{"formula": "monoclinic RbAtBr4", "sg": "C2/c", "xc": "r2SCAN+rVV10", "formation energy per atom [eV/atom]": -0.83}
{"formula": "wurtzite AlN", "xc": "r2SCAN meta-GGA", "energy above the hull (EAH) [meV/atom]": 0.0, "E_coh per atom [eV/atom]": 5.82, "density [g/cm^3]": 3.27, "measured": "cohesive energy 5.76 eV per atom (heats of formation), density 3.3 g/cm³ (ceramic, AlN > 97%)"}
{"formula": "monoclinic Y2CuP2O", "sg": "C2/m", "xc": "r2SCAN meta-GGA", "G [GPa]": 48.9, "Young modulus [GPa]": 127, "Poisson ratio (ν)": 0.30, "density [g/cm^3]": 5.07, "bulk modulus −V(∂P/∂V) [GPa]": 99.5, "elastic anisotropy index Aᵁ": 1.2}
{"formula": "monoclinic Al4GeO8", "sg": "C2/m", "case": "electrons", "xc": "HSE06 + spin-orbit coupling", "900 K Seebeck coefficient when doped to 1e+18 carriers per cubic centimeter [uV/K]": -526, "900 K Seebeck coefficient when doped to 1e+19 carriers per cubic centimeter [uV/K]": -329, "900 K Seebeck coefficient when doped to 1e+20 carriers per cubic centimeter [uV/K]": -149}